{"formula": "B2 PrMg", "xc": "r2SCAN", "Drude plasma frequency [eV]": 3.5, "root-mean-square Fermi velocity [×10⁶ m/s]": 0.36, "spin-summed density of states at the Fermi energy [per eV per atom]": 1.10, "λ_e-ph": 0.55, "electron–phonon transport coupling constant λ_tr": 0.63, "phonon energy at which the cumulative transport electron-phonon coupling reaches half its total [meV]": 8.8}
{"formula": "CsCl-type ScRh", "xc": "r2SCAN", "Drude plasma frequency [eV]": 4.5, "root-mean-square Fermi velocity [×10⁶ m/s]": 0.70, "ω_log [meV]": 18, "coupling-weighted RMS phonon energy [meV]": 23, "electron-phonon coupling constant λ times mean square phonon energy [meV²]": 34, "energy below which phonons contribute 50% of the EPC constant λ [meV]": 20}
{"formula": "Nb5Ge", "sg": "Cmmm", "xc": "r2SCAN", "Drude plasma frequency [eV]": 3.7, "root-mean-square Fermi velocity [×10⁶ m/s]": 0.37, "spin-summed density of states at the Fermi energy [per eV per atom]": 0.68, "λ_e-ph": 0.56, "electron–phonon transport coupling constant λ_tr": 0.55, "phonon energy at which the cumulative transport electron-phonon coupling reaches half its total [meV]": 18}
{"formula": "Pd3Bi2S2", "sg": "I2_13", "xc": "PBEsol + SOC", "Drude plasma frequency [eV]": 2.7, "root-mean-square Fermi velocity [×10⁶ m/s]": 0.46, "spin-summed density of states at the Fermi energy [per eV per atom]": 0.27, "λ_e-ph": 0.40, "electron–phonon transport coupling constant λ_tr": 0.40, "phonon energy at which the cumulative transport electron-phonon coupling reaches half its total [meV]": 7.5}